Calculated properties

ordered Si0.5Sn0.5O2 (Cmmm, No. 65) was studied in DFT-HSE06, where its average volume per atom equals 10 Å³ per atom.
Within r2SCAN+U+rVV10, RbCrCl3 (C2/c) is found to have an effective mass of holes at 2° to the bc-plane normal of 6.2 m_0, a hole eff. mass (b direction) of 16 m_0 and an effective mass of holes at 2° to the c-axis of 49 m_0.
Within DFT-r2SCAN, SrPdSn2 (R-3m) is found to have a Sr-4d N(E_F) per eV per Sr atom of 0.36, a Pd-4d N(E_F) per eV per Pd atom of 0.12, a Sn-5s N(E_F) per eV per Sn atom of 0.018 and a Sn-5p N(E_F) per eV per Sn atom of 0.30.
SiO2(amorphous)/HfO2(largely crystalline) with a layer of 50% Ga–50% In mixed oxide was studied in DFT-r2SCAN (remark: a learned potential made the glass), where its Vth change equals -0.091 V, its thickness added by the inserted layer equals 2.181 Å and its per-cation energy referenced to the corresponding crystalline oxide equals 0.362 eV.
NdGeBO5 (P21/c, No. 14) was studied in DFT-r2SCAN, where its average net Bader charge per Nd atom equals 2.32 e, its average net Bader charge per Ge atom equals 2.51 e, its average net Bader charge per B atom equals 2.43 e and its average net Bader charge per O atom equals -1.45 e.
HgBe3S2Se2 (Pmm2) (-1.6% biaxial strain in the (001) plane) was studied in evGW0@r2SCAN, where its calculated bandgap equals 2.6 eV.
Within r2SCAN+rVV10, CsEuS2 (R-3m, No. 166) is found to have a maximum ρλ over the transport axes of 322 ×10⁻¹⁶ Ω m² and a spin polarization of the current of 100 %.
Within DFT-r2SCAN, the 119Sn Mössbauer spectrum of MnPd5Sn (P4/mmm) is found to have a Sn Mössbauer isomer shift with respect to CaSnO3 or SnO2 of 1.69 mm/s, a tin quadrupole splitting Δ of 0.68 mm/s, a principal EFG component V_zz at the Sn site of -8.20 ×10²¹ V/m² and an EFG asymmetry parameter η at the Sn site of 0.00.
Pm_{Cd} in ordered Cd0.5Zn0.5Se (Pmn21, No. 31) was studied in r2SCAN+rVV10 with HSE06 band edges (remark: 4f levels left out), where its (+/0) defect level above the top of the valence band equals 1.83 eV and its (+/0) defect level below the bottom of the conduction band equals 0.02 eV.
Ca2NiTiO6 (R-3, No. 148) was studied in r2SCAN+U, where its electron density-of-states effective mass equals 3.6 m_0, its conduction-band effective DOS at 300 K equals 1.7e+20 per cm³, its energy offset of the second conduction band from the first equals 0.00 eV, its m_h equals 2.7 m_0, its effective hole mass for density of states calculations equals 8.6 m_0 and its effective density of states in the valence band at 300 K equals 6.3e+20 per cm³.
Within r2SCAN+rVV10, CoZnSb6 (C2/m, No. 12) is found to have a magnitude of e²qQ/h at the Zn site of 3.75 MHz and a highest zero-field quadrupole resonance frequency of the Zn nuclei of 1.02 MHz.
PaPuZr2N4 (P2/m, No. 10) was studied in DFT-HSE06, where its calculated bandgap equals 0.0 eV.
Within r2SCAN+rVV10, a Ba2ZrTe2Se2(201) slab (Pbam, No. 55) is found to have a surface energy σ of 0.5 J m⁻².
Within DFT-r2SCAN, Hf4Co (Ibam, No. 72) is found to have a ΔE_f of -0.1 eV atom⁻¹.
Within DFT-r2SCAN, V4GaSiC2 (P-6m2, No. 187) is found to have a principal EFG component V_zz at the Ga site of -12.4 ×10²¹ V/m², an EFG asymmetry parameter η at the Ga site of 0.00, a magnitude of e²qQ/h at the Ga site of 51.5 MHz, a highest zero-field quadrupole resonance frequency of the Ga nuclei of 25.7 MHz, a principal EFG component V_zz at the Si site of -6.98 ×10²¹ V/m² and an EFG asymmetry parameter η at the Si site of 0.00.
Within DFT-r2SCAN, Ba5Ir2 (C2/c, No. 15) is found to have a K_0 of 21 GPa.
Within DFT-r2SCAN, ScZr2Sb (I-4) is found to have a density of 6.22 g/cm^3, a formation energy with respect to competing phases of 22 meV per atom, a cohesion energy of 5.10 eV atom⁻¹ and a DOS at the Fermi level of 0.78 per eV per atom.
Experiment gives SrCaSiO4 (α'L, Pna21) a density of 3.946 g/cm³ (X-ray density). Within DFT-r2SCAN, SrCaSiO4 (P21/m, No. 11) is found to have an energy above the convex hull of 48 meV per atom, a cohesion energy of 6.11 eV atom⁻¹ and a density of 3.74 g/cm^3.
SrMgSn6 (Amm2, No. 38) was studied in DFT-r2SCAN, where its real permittivity ε′ at 633 nm equals -10 and its ε_2 at 633 nm equals 27.
Ba3Cr2O6 (R-3c, No. 167) was studied in r2SCAN+U, where its K_0 equals 114 GPa.
K2TiCl6 (P-3m1, No. 164) was studied in DFT-PBEsol, where its calculated bandgap equals 2.1 eV.
Within PET-OMAD-S (machine-learned potential), chalcopyrite MgSiN2 (+2% biaxial strain in the (001) plane) is found to have a strain energy per atom of 4.078 meV per atom and an average in-plane stress (tensile positive) of 2.945 GPa.
YNi2GaSi (P4/nmm, No. 129) was studied in DFT-r2SCAN, where its mean Bader basin volume V_Bader of Y equals 14.5 Å3, its mean Bader basin volume V_Bader of Ni equals 15.3 Å3, its mean Bader basin volume V_Bader of Ga equals 15.7 Å3 and its mean Bader basin volume V_Bader of Si equals 15.5 Å3.
Within DFT-r2SCAN, Sc2SbN (P4/nmm, No. 129) is found to have an interband ε_2 averaged over 800–2500 nm of 14.
Within r2SCAN+rVV10, a-Al0.61Si0.34B0.05O0.8N0.58 (remark: a learned potential made the glass) is found to have a density of 2.998 g/cm^3, a Young's modulus E of 183.079 GPa, an average number of nearest neighbors per cation of 4.226, an average nearest-neighbor bond length of 1.788 Å and an E_form of -2.257 eV atom⁻¹.
La2Au (R-3m) (on the lattice of La2Rh) was studied in HSEsol, where its calculated bandgap equals 0.0 eV.
RbKZrF6 (P-31c, No. 163) was studied in DFT-r2SCAN, where its rubidium 4p occupation number per atom equals 6.0, its mean energy of the filled rubidium 4p states measured from the valence band edge equals -6.12 eV, its potassium 3p occupation number per atom equals 6.0, its mean energy of the filled potassium 3p states measured from the valence band edge equals -8.91 eV, its zirconium 4d occupation number per atom equals 1.5 and its mean energy of the filled zirconium 4d states measured from the valence band edge equals -1.80 eV.
Al0.125Ga0.875As/GaAs on In0.3125Ga0.6875As(001) was studied in HSE06 + spin-orbit coupling, where its electron barrier from Al0.125Ga0.875As into GaAs equals -0.071 eV, its hole barrier from Al0.125Ga0.875As into GaAs equals -0.073 eV, its calculated E_g(Al0.125Ga0.875As) equals 1.099 eV and its calculated E_g(GaAs) equals 0.954 eV.
As measured, GdI3 (R-3) has a density of 5.2 g/cm³ (single crystal, Ce-doped). Within r2SCAN+rVV10, GdI3 (C2/m, No. 12) is found to have a density of 5.15 g/cm^3, a formation energy with respect to competing phases of -180 meV per atom and a cohesion energy of 3.75 eV atom⁻¹.
SrCa2LaRh (P4/mmm, No. 123) was studied in DFT-HSE06, where its wavenumber of the lowest-lying optical phonon at the Brillouin zone centre (negative if imaginary) equals 46.39 1/cm.
Within r2SCAN+U, melilite-type Ba2MnSi2O7 (at 300 K) is found to have a cubic force at classical thermal amplitudes (% of harmonic) of 15, a percent 4-phonon contribution to τ⁻¹ of heat-carrying phonons of 7 and a percent of lattice heat conduction due to interband phonon tunneling of 12.
BiScTe3 (R3m, No. 160) (at 600 K) was studied in r2SCAN+rVV10, where its median heat-carrier MFP equals 19 nm, its median group velocity of heat-carrying phonons equals 1.5 km s⁻¹ and its median relaxation time of heat-carrying phonons equals 11 ps.